When Co2NiPt (P4/mmm) is calculated with r2SCAN meta-GGA, the calculated band gap with SOC is 0.00 eV.
When Ba2Ca2Cu2Ga2O6SeS (Pmma) is calculated with HSE06+D3, the calculated band gap with SOC is 1.78 eV, the density is 5.81 g/cm³ and the energy relative to competing phases is 71 meV atom⁻¹.
We ran HSE06+D3 on Ga12TeS11 (P1) and found that its calculated band gap with SOC is 1.91 eV, its density is 4.22 g/cm³ and its energy relative to competing phases is 13 meV atom⁻¹.
We ran r2SCAN meta-GGA on Co2Ni5Pt (Immm) and found that its calculated band gap with SOC is 0.00 eV.
We ran r2SCAN meta-GGA on Sr2Ag3Al4Sn (P-4m2) and found that its calculated band gap with SOC is 0.00 eV.
We ran r2SCAN meta-GGA on Pt2CuAu6 (C2/m) and found that its calculated band gap with SOC is 0.00 eV.
We ran r2SCAN+rVV10 on Cs8Au4Br3Cl (R-3m) and found that its calculated band gap with SOC is 3.11 eV.
We ran HSE06 hybrid DFT on Sr2SnGeTe5 (Cmc21) and found that its calculated band gap with SOC is 0.00 eV.